We ran r2SCAN+rVV10 on Cs2CuVSe4 (Fddd, no. 70) and found that its electron effective mass m* is 2.90 m_0.
We ran GGA-PBEsol on MgZn4SSe4 (R3m, no. 160) ((10-10)-plane biaxial strain: -0.75%) and found that its electron effective mass m* is 0.12 m_0.